Fe$_{8}$Nb$_{2}$V$_{2}$Y (space group P6/mmm, hexagonal)
functional: r²SCAN
total magnetic moment per atom: 0.00 μ_B/atom

Cr$_{2}$O$_{6}$Te (space group P4$_{2}$/mnm, tetragonal)
functional: r²SCAN
total magnetic moment per atom: 0.00 μ_B/atom

CaClI (space group P2$_{1}$/c, monoclinic)
functional: r2SCAN+rVV10
total magnetic moment per atom: 0.00 μ_B/atom

MgO$_{5}$Te$_{2}$ (space group Pbcn, orthorhombic)
functional: r²SCAN
total magnetic moment per atom: 0.00 μ_B/atom

Br$_{2}$OS (space group Pca2$_{1}$, orthorhombic)
functional: r2SCAN+D4
total magnetic moment per atom: 0.00 μ_B/atom

cubic antiperovskite Ca$_{3}$NP
functional: r²SCAN
total magnetic moment per atom: 0.00 μ_B/atom

Br$_{4}$Cl$_{8}$Mn$_{5}$ (space group P1, triclinic)
functional: r2SCAN+rVV10
total magnetic moment per atom: 0.76 μ_B/atom

AlB2-type B$_{2}$Pu (space group P6/mmm, hexagonal)
functional: GGA-PBE
total magnetic moment per atom: 0.00 μ_B/atom

Ag$_{3}$Sb (space group P4/nmm, tetragonal)
functional: r²SCAN
total magnetic moment per atom: 0.00 μ_B/atom

Nb3CAs2 (space group P63/mmc)
functional: r²SCAN
total magnetic moment per atom: 0.00 μ_B/atom

K2NiF4-type O$_{4}$Sr$_{2}$Zr
functional: GGA-PBE
total magnetic moment per atom: 0.00 μ_B/atom

U(BO3)2 (space group C2/m)
functional: r2SCAN+rVV10
total magnetic moment per atom: 0.00 μ_B/atom

Mg$_{2}$N$_{5}$NbTi$_{2}$ (space group I4$_{1}$/a, tetragonal)
functional: r²SCAN
total magnetic moment per atom: 0.00 μ_B/atom

CsNa3Th2F12 (space group P-3)
functional: r²SCAN
total magnetic moment per atom: 0.00 μ_B/atom

Cs3As (space group P63cm)
functional: r2SCAN+rVV10
total magnetic moment per atom: 0.00 μ_B/atom

AgI (space group P4$_{2}$/mmc, tetragonal)
functional: r²SCAN
total magnetic moment per atom: 0.00 μ_B/atom

Ba2LaBiO6 (space group C2/m)
functional: r2SCAN+rVV10
total magnetic moment per atom: 0.00 μ_B/atom

Cs3MnO3 (space group P-1)
functional: r²SCAN
total magnetic moment per atom: 0.00 μ_B/atom

In$_{2}$Li (space group P6$_{3}$/mmc, hexagonal)
functional: r²SCAN
total magnetic moment per atom: 0.00 μ_B/atom

HI (space group Cmc2$_{1}$, orthorhombic)
functional: r2SCAN+D4
total magnetic moment per atom: 0.00 μ_B/atom

CaFeRh2B2 (space group Cmmm)
functional: GGA-PBE
total magnetic moment per atom: 0.00 μ_B/atom

GeLaNi$_{4}$ (space group P$\bar{6}$m2, hexagonal)
functional: r²SCAN
total magnetic moment per atom: 0.00 μ_B/atom

MnO (space group P321, trigonal)
functional: r2SCAN+U
total magnetic moment per atom: 0.00 μ_B/atom

FeMoO5P (space group No. 74)
functional: r2SCAN+U
total magnetic moment per atom: 0.00 μ_B/atom